Sr$_{2}$P$_{2}$Se$_{6}$ in R$\bar{3}$ / r²SCAN+rVV10 / field gradient Vzz (Sr): 2.80 ×10²¹ V/m² / field gradient's asymmetry (Sr): 0.00 / quadrupole coupling size (Sr): 20.6 MHz / highest NQR line (Sr): 3.44 MHz / field gradient Vzz (P): -0.27 ×10²¹ V/m² / field gradient's asymmetry (P): 0.00
GaAlSb$_{2}$ in I$\bar{4}$2d, p-type transport / r²SCAN + spin-orbit coupling (remark: The undoped crystal's own electrons and holes change the coefficient by 10 μV/K or more up to 10¹⁸ per cm³ at 900 K, and the second set's often at heavier doping and lower temperature too. Those values hang on the gap, and on giving electrons and holes the same relaxation time. r2SCAN usually makes a gap too narrow. HSE06 gives these bands a gap of 1.23 eV) / highest power factor over relaxation time (300 K): 4.8 ×10¹⁰ W/(m K² s) / highest power factor over relaxation time (600 K): 16 ×10¹⁰ W/(m K² s) / highest power factor over relaxation time (900 K): 35 ×10¹⁰ W/(m K² s)